First-principles data

When ordered Si1.5Ge0.5C in #156 is calculated with MACE-MPA-0 (machine-learned potential), the unit cell volume (12 atoms) is 160.6 Å³.

We ran hybrid DFT (HSE06) on Rb4IrO4 in #87 (remark: not the ground state) and found that its unit cell volume is 389.6 Å³ and its number of formula units Z is 2.

When In5NAs4 in Cm is calculated with GFN1-xTB (tight binding), the volume of the conventional unit cell (20 atoms) is 498.1 Å³.

When Cd3HgSeS2Te in #8 is calculated with DFT (r2SCAN), the cell volume is 458.0 Å³ and the number of atoms in the cell is 16.

When YCu2In in #194 is calculated with DFT (r2SCAN), the volume of the unit cell is 148.4 Å³ and the number of formula units Z is 2.

When trigonal Te in #154 is calculated with PET-MAD-S 1.6 (machine-learned potential), the volume of the conventional unit cell is 109.6 Å³, the number of atoms in the cell is 3 and the volume per atom is 36.52 Å³.

When AgGaS2 in #9 is calculated with PET-OMAD-S (machine-learned potential), the cell volume V is 335.3 Å³, the number of atoms in the cell is 16 and the volume per atom is 20.96 Å³.

When SnGeHfO6 in #149 is calculated with DFT (r2SCAN), the cell volume is 100.4 Å³ and the number of formula units Z is 1.

When pyrochlore Sc2Ge2O7 is calculated with DFT (PBEsol), the conventional cell volume (Z = 8) is 890.6 Å³.

We ran DFT (r2SCAN) on CdPbGeO4 in Pmc21 and found that its unit-cell volume is 195.6 Å³ and its number of formula units Z is 2.

We ran DFT (r2SCAN) on ZrPd6Zn in P4/mmm and found that its unit cell volume (8 atoms) is 122.6 Å³ and its volume per atom is 15.32 Å³.

When Zr3Ge3N8 in R3 is calculated with PET-OMat-S (machine-learned potential), the cell volume (hexagonal axes, Z = 3) is 557.1 Å³.

We ran PBE+D3(BJ) on TeI2 in P42/mnm and found that its conventional cell volume is 279.1 Å³ and its number of formula units Z is 2.

When CsYO2 in #194 is calculated with DFT (PBEsol), the unit cell volume is 143.7 Å³ and the number of atoms in the cell is 8.

We ran MACE-MPA-0 (machine-learned potential) on 2H-CuGaO2 in P63/mmc and found that its unit cell volume (Z = 2) is 91.81 Å³ and its volume per atom is 11.48 Å³.

We ran DFT (r2SCAN) on BaAcMnS4 in #63 and found that its volume of the unit cell is 684.6 Å³ and its number of formula units Z is 4.